DFT results

Li5BrCl4 (C2/m); r2SCAN meta-GGA; conventional cell volume 350.0 Å³; number of formula units Z 2
ZrGe2 (Cmcm); PET-MAD-S 1.6 (machine-learned potential); conventional cell volume (Z = 4) 220.1 Å³